Simulation summary

Crystal  Symmetry  Theory  Result
lithium hydride  Fm-3m, No. 225  WC  volume of the unit cell 64.92 Å³; number of formula units Z 4; volume per atom 8.115 Å³
In2Ga3AlSb6  Cm  PBEsol  volume of the unit cell 735.5 Å³; number of atoms in the cell 24